First-principles data

mBEEF run on tetragonal TiIr finished: electronic DOS in a window of about ±0.2 eV centered on the Fermi energy = 0.836 states/eV per atom, mean Fermi speed = 4.593 10⁵ m/s
DFT (PBEsol) run on Ge2MoTe4 (space group C2/m, #12) finished: formation enthalpy = 0.0 eV/atom